Computed values

Nb5O9 [P-1] by DFT (r2SCAN) -> elastic constant C24 9.5 GPa, elastic constant C25 6.4 GPa, elastic constant C26 29.8 GPa, elastic constant C34 -10.6 GPa, elastic constant C35 -16.4 GPa, elastic constant C36 -17.3 GPa
CrCo2Ge [P4/mmm] by DFT (r2SCAN) -> perceptual lightness L* 76, CIE a* -1, b* (CIELAB color) -3, CIELAB chroma 3
B1 KF(100)/tetragonal ZnCN2(110) stack by r2SCAN+rVV10 with HSE06 band edges -> valence band offset (KF relative to ZnCN2) -1.24 eV, conduction band offset (KF relative to ZnCN2) 2.23 eV
InF2 [C2/c] by r2SCAN with spin–orbit coupling -> Seebeck coefficient α at 900 K without doping -329 μV K⁻¹